First-principles data

Crystal & Symmetry & Method & Result \\
\hline
CeRu3B2 & P6/mmm & r2SCAN & zz component of the Ru electric-field-gradient tensor in its principal axis system -7.34 ×10²¹ V/m²; Ru quadrupolar asymmetry parameter η$_Q$ 0.99; magnitude of the Ru quadrupole coupling constant 81.7 MHz; frequency of the uppermost Ru NQR line 21.6 MHz; zz component of the B electric-field-gradient tensor in its principal axis system -0.11 ×10²¹ V/m²; B quadrupolar asymmetry parameter η$_Q$ 0.00 \\
cesium tantalum sulfide (CsTa2S4) & Pnnm, #58 & r²SCAN+rVV10 & bare intraband plasma frequency ħω_p 2.29 eV; minimum unscreened ħω_p over polarizations 0.18 eV; position of the lowest plasmon resonance 1.01 eV; interband threshold energy E$_{ib}$ 2.28 eV; spectral width of the transmission window above the plasmon 1.27 eV; total solar absorptance of an opaque surface 74 % \\